First-principles data

formula & symmetry & system & theory & remark & formation energy [eV] \\
\hline
Al2 O5 Sn1 & Cmcm, orthorhombic & neutral v_Al defect, 48-atom cell, from the pure elements & r²SCAN+rVV10 & doubtful & 12.90 \\